DFT results

When rock-salt INa is calculated with HSE06@PBE, the computed band gap is 4.64 eV. As measured, it has a band gap of 5.96 eV (from Wannier series limit, n=1 and 2 lines, optical exciton series).
We ran HSE on Pb2YSbO6 (C2/c) and found that its computed band gap is 3.95 eV.
When Cl2I2Nb (Immm) is calculated with HSE, the computed band gap is 1.86 eV.
We ran HSE on Tl3(CO3)F (P63/m) and found that its computed band gap is 3.57 eV.